DFT results

compound, space group, functional, result, measured
NiPd₃Sb₂, Cmc2₁, DFT-r2SCAN, energy above the hull (EAH) 30 meV per atom; cohesive energy Ec 4.03 eV/atom; total DOS at the Fermi energy 0.26 per eV per atom; bare electronic specific heat coefficient γ 3.72 mJ/(mol K²); mass per unit volume 10.22 g cm⁻³; formation enthalpy with spin-orbit coupling -0.346 eV/atom, -
PdPtSb₄, P2₁/c, DFT-r2SCAN, energy above the hull (EAH) 3 meV per atom; cohesive energy Ec 3.76 eV/atom; total DOS at the Fermi energy 0.20 per eV per atom; bare electronic specific heat coefficient γ 2.76 mJ/(mol K²); mass per unit volume 9.47 g cm⁻³; formation enthalpy with spin-orbit coupling -0.427 eV/atom, -
TiV₅Mn₆, Cmmm, DFT-r2SCAN, energy above the hull (EAH) 9 meV per atom; cohesive energy Ec 4.16 eV/atom; total DOS at the Fermi energy 0.52 per eV per atom; bare electronic specific heat coefficient γ 14.6 mJ/(mol K²); mass per unit volume 6.63 g cm⁻³, -
Sm₃Zn₁₁, Immm, DFT-r2SCAN, energy above the hull (EAH) 1 meV per atom; total DOS at the Fermi energy 0.44 per eV per atom; bare electronic specific heat coefficient γ 14.4 mJ/(mol K²); mass per unit volume 7.73 g cm⁻³, -
CaSi (calcium monosilicide), Cmcm, DFT-r2SCAN, energy above the hull (EAH) 22 meV per atom; cohesive energy Ec 3.96 eV/atom; total DOS at the Fermi energy 0.42 per eV per atom; bare electronic specific heat coefficient γ 1.96 mJ/(mol K²); mass per unit volume 2.38 g cm⁻³, CaSi (phase not stated): density = 2.39 g/cm³ (orthorhombic)
Zr₅Ga₂Ge, I4/mcm, DFT-r2SCAN, energy above the hull (EAH) 52 meV per atom; cohesive energy Ec 5.39 eV/atom; total DOS at the Fermi energy 0.68 per eV per atom; bare electronic specific heat coefficient γ 12.80 mJ/(mol K²); mass per unit volume 6.86 g cm⁻³, -
WMnIr6, P4/mmm, DFT-r2SCAN, energy above the hull (EAH) 0.0 meV per atom; cohesive energy Ec 7.08 eV/atom; total DOS at the Fermi energy 0.57 per eV per atom; bare electronic specific heat coefficient γ 10.72 mJ/(mol K²); mass per unit volume 20.26 g cm⁻³; formation enthalpy with spin-orbit coupling -0.336 eV/atom, -
ScZr2P2, P4/mbm, DFT-r2SCAN, energy above the hull (EAH) 56 meV per atom; cohesive energy Ec 5.78 eV/atom; total DOS at the Fermi energy 0.45 per eV per atom; bare electronic specific heat coefficient γ 5.30 mJ/(mol K²); mass per unit volume 5.36 g cm⁻³, -
YSc2InN, P4/mmm, DFT-r2SCAN, energy above the hull (EAH) 32 meV per atom; cohesive energy Ec 5.08 eV/atom; total DOS at the Fermi energy 0.47 per eV per atom; bare electronic specific heat coefficient γ 5.60 mJ/(mol K²); mass per unit volume 5.31 g cm⁻³, -
Ti₈Nb₆Al, R3̄, DFT-r2SCAN, energy above the hull (EAH) 78 meV per atom; cohesive energy Ec 5.31 eV/atom; total DOS at the Fermi energy 0.93 per eV per atom; bare electronic specific heat coefficient γ 32.7 mJ/(mol K²); mass per unit volume 6.14 g cm⁻³, -
CeBi₂O₄Br, P4/mmm, r2SCAN+U, energy above the hull (EAH) 0.0 meV per atom; total DOS at the Fermi energy 0.25 per eV per atom; bare electronic specific heat coefficient γ 4.80 mJ/(mol K²); mass per unit volume 8.01 g cm⁻³; density of states at the Fermi energy including spin-orbit interaction 0.29 per eV per atom, -
Gd2AlGe6, C2/m, DFT-r2SCAN, energy above the hull (EAH) 30 meV per atom; cohesive energy Ec 4.32 eV/atom; total DOS at the Fermi energy 0.25 per eV per atom; bare electronic specific heat coefficient γ 5.40 mJ/(mol K²); mass per unit volume 7.01 g cm⁻³, -
MgIrB₄, Pbam, DFT-r2SCAN, energy above the hull (EAH) 58 meV per atom; cohesive energy Ec 5.85 eV/atom; total DOS at the Fermi energy 0.11 per eV per atom; bare electronic specific heat coefficient γ 1.62 mJ/(mol K²); mass per unit volume 7.58 g cm⁻³; formation enthalpy with spin-orbit coupling -0.246 eV/atom, -
BaSnAs, P4/nmm, r2SCAN+rVV10, energy above the hull (EAH) 47 meV per atom; cohesive energy Ec 3.82 eV/atom; total DOS at the Fermi energy 0.37 per eV per atom; bare electronic specific heat coefficient γ 2.58 mJ/(mol K²); mass per unit volume 5.43 g cm⁻³; formation enthalpy with spin-orbit coupling -0.901 eV/atom, -
Ca6Mg5Sn, Cmmm, DFT-r2SCAN, energy above the hull (EAH) 58 meV per atom; cohesive energy Ec 2.24 eV/atom; total DOS at the Fermi energy 0.61 per eV per atom; bare electronic specific heat coefficient γ 17.2 mJ/(mol K²); mass per unit volume 2.19 g cm⁻³; formation enthalpy with spin-orbit coupling -0.216 eV/atom, -
Fe₃PtAs₄, Pm, DFT-r2SCAN, energy above the hull (EAH) 166 meV per atom; cohesive energy Ec 4.01 eV/atom; total DOS at the Fermi energy 0.44 per eV per atom; bare electronic specific heat coefficient γ 8.24 mJ/(mol K²); mass per unit volume 8.96 g cm⁻³; formation enthalpy with spin-orbit coupling -0.105 eV/atom, -
BaAu6Zn12, R-3m, DFT-r2SCAN, energy above the hull (EAH) 45 meV per atom; cohesive energy Ec 2.39 eV/atom; total DOS at the Fermi energy 0.27 per eV per atom; bare electronic specific heat coefficient γ 12.2 mJ/(mol K²); mass per unit volume 10.17 g cm⁻³; formation enthalpy with spin-orbit coupling -0.288 eV/atom, -
SrNiAs, I4₁md, DFT-r2SCAN, energy above the hull (EAH) 42 meV per atom; cohesive energy Ec 3.95 eV/atom; total DOS at the Fermi energy 0.59 per eV per atom; bare electronic specific heat coefficient γ 4.14 mJ/(mol K²); mass per unit volume 5.80 g cm⁻³, -
La2Sn3, P4/mbm, DFT-r2SCAN, energy above the hull (EAH) 45 meV per atom; cohesive energy Ec 4.32 eV/atom; total DOS at the Fermi energy 0.45 per eV per atom; bare electronic specific heat coefficient γ 5.35 mJ/(mol K²); mass per unit volume 6.83 g cm⁻³; formation enthalpy with spin-orbit coupling -0.795 eV/atom, -
ScHf₂Ni₉, R3̄m, DFT-r2SCAN, energy above the hull (EAH) 62 meV per atom; cohesive energy Ec 5.29 eV/atom; total DOS at the Fermi energy 0.81 per eV per atom; bare electronic specific heat coefficient γ 22.9 mJ/(mol K²); mass per unit volume 10 g cm⁻³; formation enthalpy with spin-orbit coupling -0.407 eV/atom, -
ZrMn₂, R3̄m, DFT-r2SCAN, energy above the hull (EAH) 34 meV per atom; cohesive energy Ec 4.19 eV/atom; total DOS at the Fermi energy 0.80 per eV per atom; bare electronic specific heat coefficient γ 5.64 mJ/(mol K²); mass per unit volume 6.72 g cm⁻³, -
FeIrO₅, P1̄, r2SCAN+U, energy above the hull (EAH) 175 meV per atom; total DOS at the Fermi energy 0.34 per eV per atom; bare electronic specific heat coefficient γ 5.67 mJ/(mol K²); mass per unit volume 6.86 g cm⁻³; formation enthalpy with spin-orbit coupling -0.908 eV/atom, -
La₄SnSe₂S, Imma, r2SCAN+rVV10, energy above the hull (EAH) 32 meV per atom; cohesive energy Ec 5.58 eV/atom; total DOS at the Fermi energy 0.40 per eV per atom; bare electronic specific heat coefficient γ 7.60 mJ/(mol K²); mass per unit volume 6.11 g cm⁻³; formation enthalpy with spin-orbit coupling -1.970 eV/atom, -
Y3Mg9Rh2, Immm, DFT-r2SCAN, energy above the hull (EAH) 98 meV per atom; cohesive energy Ec 2.98 eV/atom; total DOS at the Fermi energy 0.69 per eV per atom; bare electronic specific heat coefficient γ 22.7 mJ/(mol K²); mass per unit volume 3.63 g cm⁻³, -
Ti4C3Bi, R-3m, DFT-r2SCAN, energy above the hull (EAH) 67 meV per atom; cohesive energy Ec 6.26 eV/atom; total DOS at the Fermi energy 0.47 per eV per atom; bare electronic specific heat coefficient γ 8.80 mJ/(mol K²); mass per unit volume 6.91 g cm⁻³; formation enthalpy with spin-orbit coupling -0.766 eV/atom, -
K₂BaAcF₈, I4̄m2, DFT-r2SCAN, energy above the hull (EAH) 78 meV per atom; cohesive energy Ec 4.70 eV/atom; total DOS at the Fermi energy 1.30 per eV per atom; bare electronic specific heat coefficient γ 36.7 mJ/(mol K²); mass per unit volume 4.32 g cm⁻³; formation enthalpy with spin-orbit coupling -3.514 eV/atom, -
BaIrGa2, Cmcm, DFT-r2SCAN, energy above the hull (EAH) 30 meV per atom; cohesive energy Ec 4.30 eV/atom; total DOS at the Fermi energy 0.48 per eV per atom; bare electronic specific heat coefficient γ 4.52 mJ/(mol K²); mass per unit volume 8.35 g cm⁻³; formation enthalpy with spin-orbit coupling -0.583 eV/atom, -
Rh2HfIn, I4/mmm, DFT-r2SCAN, energy above the hull (EAH) 0.0 meV per atom; cohesive energy Ec 5.78 eV/atom; total DOS at the Fermi energy 0.28 per eV per atom; bare electronic specific heat coefficient γ 2.64 mJ/(mol K²); mass per unit volume 12.46 g cm⁻³; formation enthalpy with spin-orbit coupling -0.874 eV/atom, -
Mg₁₄HfCu, Amm2, DFT-r2SCAN, energy above the hull (EAH) 85 meV per atom; cohesive energy Ec 2.08 eV/atom; total DOS at the Fermi energy 0.39 per eV per atom; bare electronic specific heat coefficient γ 14.9 mJ/(mol K²); mass per unit volume 2.83 g cm⁻³; formation enthalpy with spin-orbit coupling 0.062 eV/atom, -
Hf₂MoRu, P4/mmm, DFT-r2SCAN, energy above the hull (EAH) 102 meV per atom; cohesive energy Ec 6.56 eV/atom; total DOS at the Fermi energy 0.91 per eV per atom; bare electronic specific heat coefficient γ 8.60 mJ/(mol K²); mass per unit volume 13.21 g cm⁻³; formation enthalpy with spin-orbit coupling -0.401 eV/atom, -
Y₆FeTe₂, P6̄2m, r2SCAN+rVV10, energy above the hull (EAH) 28 meV per atom; cohesive energy Ec 4.70 eV/atom; total DOS at the Fermi energy 0.85 per eV per atom; bare electronic specific heat coefficient γ 18.00 mJ/(mol K²); mass per unit volume 5.78 g cm⁻³; formation enthalpy with spin-orbit coupling -0.692 eV/atom, -
HfMn₂SiC, Cmcm, DFT-r2SCAN, energy above the hull (EAH) 200 meV per atom; cohesive energy Ec 5.46 eV/atom; total DOS at the Fermi energy 0.50 per eV per atom; bare electronic specific heat coefficient γ 5.90 mJ/(mol K²); mass per unit volume 8.66 g cm⁻³; formation enthalpy with spin-orbit coupling -0.441 eV/atom, -